Simulation summary

Ti$_{2}$Mn$_{2}$AlGa$_{3}$ in #107
functional: MACE-MPA-0 (machine-learned potential)
unit cell volume: 236.3 Å³
number of formula units Z: 2
volume per atom: 14.77 Å³